First-principles data

r2SCAN predicts that ZnBa2S3(013) surface (Pnma, #62) has a surface energy per unit area of 0.4 J/m².
r2SCAN+rVV10 predicts that W4ZrO12(21-1) surface (P21/c, #14) has a surface energy per unit area of 0.9 J/m².
r2SCAN predicts that the (100) surface of La2Ru2Al (Immm) (8.0 Å film) has a surface energy per unit area of 1.1 J/m².
r2SCAN+rVV10 predicts that C6H4AgN5(021) surface (P-1, #2) (terminated by 2 H (out of AgCNH2) over C2N (out of C3N2H), a half-occupied layer of N, a half-occupied layer of C, a half-occupied layer of N, CNH (out of C3N2H), AgCN (out of AgCNH2) and H) has a surface energy per unit area of 0.2 J/m².
r2SCAN gives SnFe3Ge(0001) surface (R-3m, #166) (terminated by a half-occupied layer of Sn over Fe3Ge) a surface energy per unit area of 1.1 J/m².
r2SCAN gives the (110) surface of BaTaO3 (Pm-3m) a surface energy per unit area of 1.4 J/m².
r2SCAN gives the (110) surface of Zn2SnGeN4 (Pmn21) (ending in Sn over N) a surface energy per unit area of 1.6 J/m².
PET-OMAD-S (machine-learned potential) predicts that IrSc2Mg(110) surface (P4/mmm, #123) (film 4.4 angstroms in thickness) has a surface energy per unit area of 1.1 J/m².